r²SCAN with HSE06 band edges run on AlP(110) covered by Ga (remark: this method failed a lab check: a barrier's change between two contacts on one III–V crystal; this method failed a lab check: a barrier's change between two nitrides or other such compounds on Si or Ge) finished: electron barrier = 0.88 eV, hole barrier = 1.38 eV
r²SCAN run on Ti₆Ga₂As (space group P6̄2m, No. 189) finished: plasma frequency = 2.94 eV, rms Fermi velocity = 2.67 ×10⁵ m/s, resistivity times mean free path = 15.8 ×10⁻¹⁶ Ω m², lowest plasma frequency = 1.73 eV, highest plasma frequency = 4.47 eV, resistivity times mean free path along best axis = 7.20 ×10⁻¹⁶ Ω m²
r²SCAN+rVV10 with HSE06 band edges run on Rb₂Mg₅As₄ (space group Cmcm, No. 63), C at the As position (C_As), site 8g at 0.16 0.75 0.25, in the growth that favours it most (remark: further charges may be stable) finished: formation energy with Fermi level in mid gap = 2.29 eV
HSE06 run on I-42d CdSnP2(101) on I-42d AgInS2(101), fit 2 (remark: this method missed its lab check) finished: valence offset (film less substrate) = 0.45 eV, conduction offset (film less substrate) = 0.20 eV
r²SCAN+rVV10 run on K3Np2PuS6 (space group C2/m) finished: hole mass (along b) = 1.2 m_e, hole mass (along a) = 1.9 m_e
r²SCAN+D3(BJ) run on ordered GeTe₁.₅Se₀.₅ (space group Cm, No. 8) finished: density of states within about 0.4 eV of the Fermi level = 0.250 states/eV per atom, highest zone-centre vibration of the computed cell = 285.3 cm⁻¹
r²SCAN+rVV10 run on amorphous La60Zr40 oxynitride with 5% N (remark: a learned potential made the glass) finished: density = 5.91 g/cm³
rVV10 run on lead(II,IV) oxide (space group P2₁/c, No. 14), on the lattice of Sn3O4 finished: calculated smallest direct gap = 1.937 eV